{"formula": "intermetallic TiCoGa5", "sg": "#123", "xc": "DFT (r2SCAN)", "ħω_p [eV]": 4.81, "Fermi velocity vF (rms) [×10⁵ m/s]": 6.11, "electrical resistivity times electron MFP [×10⁻¹⁶ Ω m²]": 13.5, "ωp,min [eV]": 3.64, "maximum Drude plasma frequency [eV]": 5.30, "ρ × λ (best axis) [×10⁻¹⁶ Ω m²]": 11.4}
{"formula": "intermetallic HfTiCu", "sg": "#123", "xc": "DFT (r2SCAN)", "ħω_p [eV]": 3.10, "Fermi velocity vF (rms) [×10⁵ m/s]": 3.44, "electrical resistivity times electron MFP [×10⁻¹⁶ Ω m²]": 19.1, "ωp,min [eV]": 2.39, "maximum Drude plasma frequency [eV]": 3.40, "ρ × λ (best axis) [×10⁻¹⁶ Ω m²]": 15.6}
{"formula": "rhodium telluride (Rh2Te)", "sg": "#62", "xc": "DFT (r2SCAN)", "ħω_p [eV]": 1.96, "Fermi velocity vF (rms) [×10⁵ m/s]": 3.07, "electrical resistivity times electron MFP [×10⁻¹⁶ Ω m²]": 42.2, "ωp,min [eV]": 1.59, "maximum Drude plasma frequency [eV]": 2.25, "ρ × λ (best axis) [×10⁻¹⁶ Ω m²]": 29.7}
{"formula": "intermetallic AgAu10Ga2", "sg": "#69", "xc": "DFT (r2SCAN)", "ħω_p [eV]": 5.39, "Fermi velocity vF (rms) [×10⁵ m/s]": 9.07, "electrical resistivity times electron MFP [×10⁻¹⁶ Ω m²]": 16.4, "ωp,min [eV]": 4.75, "maximum Drude plasma frequency [eV]": 6.07, "ρ × λ (best axis) [×10⁻¹⁶ Ω m²]": 13.0}
{"formula": "Ni6Ca2SiB", "sg": "#166", "xc": "DFT (r2SCAN)", "ħω_p [eV]": 2.52, "Fermi velocity vF (rms) [×10⁵ m/s]": 2.73, "electrical resistivity times electron MFP [×10⁻¹⁶ Ω m²]": 23.8, "ωp,min [eV]": 2.38, "maximum Drude plasma frequency [eV]": 2.59, "ρ × λ (best axis) [×10⁻¹⁶ Ω m²]": 22.0}
{"formula": "yttrium iron carbide (Y2Fe17C3)", "sg": "#166", "xc": "DFT (r2SCAN)", "ħω_p [eV]": 2.13, "Fermi velocity vF (rms) [×10⁵ m/s]": 2.01, "electrical resistivity times electron MFP [×10⁻¹⁶ Ω m²]": 25.0, "ωp,min [eV]": 2.02, "maximum Drude plasma frequency [eV]": 2.35, "ρ × λ (best axis) [×10⁻¹⁶ Ω m²]": 22.3}
{"formula": "intermetallic Ti3Ni", "sg": "#63", "xc": "DFT (r2SCAN)", "ħω_p [eV]": 2.87, "Fermi velocity vF (rms) [×10⁵ m/s]": 2.44, "electrical resistivity times electron MFP [×10⁻¹⁶ Ω m²]": 15.8, "ωp,min [eV]": 2.34, "maximum Drude plasma frequency [eV]": 3.11, "ρ × λ (best axis) [×10⁻¹⁶ Ω m²]": 13.1}
{"formula": "magnesium platinum copper boride (Mg2Pt4Cu2B)", "sg": "#139", "xc": "DFT (r2SCAN)", "ħω_p [eV]": 5.06, "Fermi velocity vF (rms) [×10⁵ m/s]": 7.85, "electrical resistivity times electron MFP [×10⁻¹⁶ Ω m²]": 15.8, "ωp,min [eV]": 4.86, "maximum Drude plasma frequency [eV]": 5.44, "ρ × λ (best axis) [×10⁻¹⁶ Ω m²]": 13.3}
{"formula": "AgAu5", "sg": "P4/mmm", "xc": "DFT (r2SCAN)", "ħω_p [eV]": 8.49, "Fermi velocity vF (rms) [×10⁵ m/s]": 13.5, "electrical resistivity times electron MFP [×10⁻¹⁶ Ω m²]": 9.57, "ωp,min [eV]": 8.02, "maximum Drude plasma frequency [eV]": 8.73, "ρ × λ (best axis) [×10⁻¹⁶ Ω m²]": 9.06}
{"formula": "calcium cobalt silicide (CaCo9Si4)", "sg": "#140", "xc": "DFT (r2SCAN)", "ħω_p [eV]": 2.44, "Fermi velocity vF (rms) [×10⁵ m/s]": 2.79, "electrical resistivity times electron MFP [×10⁻¹⁶ Ω m²]": 27.2, "ωp,min [eV]": 2.24, "maximum Drude plasma frequency [eV]": 2.79, "ρ × λ (best axis) [×10⁻¹⁶ Ω m²]": 22.7}
{"formula": "potassium magnesium uranium telluride (K2MgU2Te6)", "sg": "#12", "xc": "r2SCAN+rVV10", "ħω_p [eV]": 0.22, "Fermi velocity vF (rms) [×10⁵ m/s]": 0.89, "ωp,min [eV]": 0.02, "maximum Drude plasma frequency [eV]": 0.30, "ρ × λ (best axis) [×10⁻¹⁶ Ω m²]": 554, "spin polarisation of the current [%]": 100}
{"formula": "yttrium aluminum silicide (Y2AlSi)", "sg": "#26", "xc": "DFT (r2SCAN)", "ħω_p [eV]": 2.29, "Fermi velocity vF (rms) [×10⁵ m/s]": 3.61, "electrical resistivity times electron MFP [×10⁻¹⁶ Ω m²]": 35.8, "ωp,min [eV]": 0.85, "maximum Drude plasma frequency [eV]": 3.74, "ρ × λ (best axis) [×10⁻¹⁶ Ω m²]": 14.4}
{"formula": "gadolinium nickel germanide (GdNiGe2)", "sg": "#63", "xc": "DFT (r2SCAN)", "ħω_p [eV]": 4.31, "Fermi velocity vF (rms) [×10⁵ m/s]": 5.65, "electrical resistivity times electron MFP [×10⁻¹⁶ Ω m²]": 16.1, "ωp,min [eV]": 3.20, "maximum Drude plasma frequency [eV]": 4.83, "ρ × λ (best axis) [×10⁻¹⁶ Ω m²]": 13.2}
{"formula": "intermetallic Ti2CuZn5", "sg": "#139", "xc": "DFT (r2SCAN)", "ħω_p [eV]": 5.76, "Fermi velocity vF (rms) [×10⁵ m/s]": 7.21, "electrical resistivity times electron MFP [×10⁻¹⁶ Ω m²]": 11.4, "ωp,min [eV]": 5.21, "maximum Drude plasma frequency [eV]": 6.02, "ρ × λ (best axis) [×10⁻¹⁶ Ω m²]": 10.6}
{"formula": "strontium aluminum germanide (SrAl3Ge3)", "sg": "#148", "xc": "DFT (r2SCAN)", "ħω_p [eV]": 2.79, "Fermi velocity vF (rms) [×10⁵ m/s]": 4.80, "electrical resistivity times electron MFP [×10⁻¹⁶ Ω m²]": 34.5, "ωp,min [eV]": 2.03, "maximum Drude plasma frequency [eV]": 3.10, "ρ × λ (best axis) [×10⁻¹⁶ Ω m²]": 27.8}
{"formula": "intermetallic ScFe5Al7", "sg": "#44", "xc": "DFT (r2SCAN)", "ħω_p [eV]": 3.04, "Fermi velocity vF (rms) [×10⁵ m/s]": 3.87, "electrical resistivity times electron MFP [×10⁻¹⁶ Ω m²]": 22.6, "ωp,min [eV]": 2.17, "maximum Drude plasma frequency [eV]": 3.87, "ρ × λ (best axis) [×10⁻¹⁶ Ω m²]": 15.3}
{"formula": "NbAuZn", "sg": "I4mm", "xc": "DFT (r2SCAN)", "ħω_p [eV]": 5.29, "Fermi velocity vF (rms) [×10⁵ m/s]": 7.40, "electrical resistivity times electron MFP [×10⁻¹⁶ Ω m²]": 13.6, "ωp,min [eV]": 4.34, "maximum Drude plasma frequency [eV]": 5.70, "ρ × λ (best axis) [×10⁻¹⁶ Ω m²]": 11.6}
{"formula": "La8As4PS3", "sg": "R-3m", "xc": "r2SCAN+rVV10", "ħω_p [eV]": 3.91, "Fermi velocity vF (rms) [×10⁵ m/s]": 7.03, "electrical resistivity times electron MFP [×10⁻¹⁶ Ω m²]": 23.2, "ωp,min [eV]": 3.87, "maximum Drude plasma frequency [eV]": 3.97, "ρ × λ (best axis) [×10⁻¹⁶ Ω m²]": 22.9}
{"formula": "yttrium nickel palladium carbide (Y2NiPdC)", "sg": "#123", "xc": "DFT (r2SCAN)", "ħω_p [eV]": 3.91, "Fermi velocity vF (rms) [×10⁵ m/s]": 4.67, "electrical resistivity times electron MFP [×10⁻¹⁶ Ω m²]": 16.2, "ωp,min [eV]": 3.35, "maximum Drude plasma frequency [eV]": 4.85, "ρ × λ (best axis) [×10⁻¹⁶ Ω m²]": 10.1}
{"formula": "cesium iridium phosphide (CsIrP)", "sg": "#129", "xc": "r2SCAN+rVV10", "ħω_p [eV]": 2.71, "Fermi velocity vF (rms) [×10⁵ m/s]": 5.08, "electrical resistivity times electron MFP [×10⁻¹⁶ Ω m²]": 35.0, "ωp,min [eV]": 1.00, "maximum Drude plasma frequency [eV]": 3.25, "ρ × λ (best axis) [×10⁻¹⁶ Ω m²]": 24.9}
{"formula": "titanium niobium sulfide (TiNbS4)", "sg": "#12", "xc": "r2SCAN+rVV10", "ħω_p [eV]": 3.42, "Fermi velocity vF (rms) [×10⁵ m/s]": 4.74, "electrical resistivity times electron MFP [×10⁻¹⁶ Ω m²]": 20.4, "ωp,min [eV]": 1.36, "maximum Drude plasma frequency [eV]": 4.33, "ρ × λ (best axis) [×10⁻¹⁶ Ω m²]": 13.1}
{"formula": "intermetallic BaSrZn", "sg": "#123", "xc": "DFT (r2SCAN)", "ħω_p [eV]": 3.11, "Fermi velocity vF (rms) [×10⁵ m/s]": 4.56, "electrical resistivity times electron MFP [×10⁻¹⁶ Ω m²]": 25.1, "ωp,min [eV]": 1.89, "maximum Drude plasma frequency [eV]": 3.56, "ρ × λ (best axis) [×10⁻¹⁶ Ω m²]": 19.2}
{"formula": "BiSbP", "sg": "#2", "xc": "r2SCAN+rVV10", "ħω_p [eV]": 2.82, "Fermi velocity vF (rms) [×10⁵ m/s]": 7.05, "electrical resistivity times electron MFP [×10⁻¹⁶ Ω m²]": 47.5, "ωp,min [eV]": 1.85, "maximum Drude plasma frequency [eV]": 3.70, "ρ × λ (best axis) [×10⁻¹⁶ Ω m²]": 29.1}
{"formula": "intermetallic NbRh2Cu", "sg": "#123", "xc": "DFT (r2SCAN)", "ħω_p [eV]": 3.80, "Fermi velocity vF (rms) [×10⁵ m/s]": 5.99, "electrical resistivity times electron MFP [×10⁻¹⁶ Ω m²]": 22.3, "ωp,min [eV]": 3.55, "maximum Drude plasma frequency [eV]": 3.92, "ρ × λ (best axis) [×10⁻¹⁶ Ω m²]": 21.3}